Calculated properties

Within GFN1-xTB (tight binding), WNbS4 (space group P-6m2) is found to have a volume of the conventional unit cell (6 atoms) of 100.8 Å³ and a volume per atom of 16.80 Å³.
Within DFT (PBEsol), Ga2NAs (space group R3m) is found to have a volume of the conventional unit cell (hexagonal axes, 12 atoms) of 200.0 Å³.
Within r²SCAN+rVV10, Ga2SnTe (space group I-42d) is found to have a volume of the conventional unit cell (Z = 4) of 473.0 Å³.
Within SevenNet-l3i5 (machine-learned potential), Pt4AuCuSn2 (space group Amm2) is found to have a volume of the conventional unit cell of 276.1 Å³ and a number of atoms in the cell of 16.
Within DFT (PBEsol), Si2GeO6 (space group C222) is found to have a volume of the conventional unit cell (Z = 2) of 263.6 Å³.
V6GeSb (space group Pm-3) was studied in r2SCAN meta-GGA, where its volume of the conventional unit cell equals 112.4 Å³ and its number of formula units Z equals 1.
Cd2Zn3S3Se2 (space group R3m) was studied in PET-MAD-S 1.6 (machine-learned potential), where its volume of the conventional unit cell (hexagonal axes) equals 691.3 Å³ and its number of formula units Z equals 3.
WNiAl3 (space group I4mm) was studied in DFT (PBE), where its volume of the conventional unit cell equals 142.2 Å³ and its number of atoms in the cell equals 10.
SrZrSe3 (space group Pnma) was studied in r2SCAN meta-GGA, where its volume of the conventional unit cell equals 525.0 Å³ and its number of atoms in the cell equals 20.
Within SevenNet-0 (machine-learned potential), Nb4AsP3 (space group C2) is found to have a volume of the conventional unit cell of 267.1 Å³ and a number of formula units Z of 2.
Cu2CoTiSe4 (space group I-42m) was studied in r2SCAN meta-GGA, where its volume of the conventional unit cell equals 345.9 Å³, its number of atoms in the cell equals 16 and its volume per atom equals 21.62 Å³.
CoFCl (space group P2_1/m) was studied in r²SCAN+rVV10, where its volume of the conventional unit cell (Z = 2) equals 101.9 Å³ and its volume per atom equals 16.99 Å³.